At the PBEsol level, CsNa2BiBr6 in R3 (ε_biax = -1.2% in the (0001) plane) shows a calculated smallest direct gap of 3.580 eV.